DFT results

Q: What does DFT-r2SCAN give for the Sc-Rh-Sn compound ScRhSn (P-62m)?
A: The L* is 76, the CIE a* is -2, the b* coordinate in CIELAB colour space is 3 and the CIE 1976 a,b chroma is 3.

Q: What does DFT-HSE06 give for rubidium beryllium selenide (Rb₂BeSe₂) (Ibam)?
A: The computed bandgap energy is 3.48 eV.